DFT results

SrRh$_{2}$O$_{4}$ (Pnma) by r2SCAN meta-GGA => unit-cell volume (28 atoms) 321.4 Å³
AgGa4Bi (C2/m) by r2SCAN meta-GGA => unit-cell volume 506.6 Å³, number of atoms in the cell 24
CdZn$_{3}$O$_{4}$ (R$\bar{3}$m) by SevenNet-l3i5 (machine-learned potential) => unit-cell volume (hexagonal axes, 24 atoms) 264.1 Å³
Cu$_{2}$HgO$_{4}$ (P$\bar{1}$) by r2SCAN meta-GGA => unit-cell volume 92.05 Å³, number of atoms in the cell 7